Q: What does r2SCAN meta-GGA give for Zr6C3N2 (C2/m, #12)?
A: The unit-cell volume is 305.3 Å³, the number of atoms in the cell is 22 and the volume per atom is 13.88 Å³.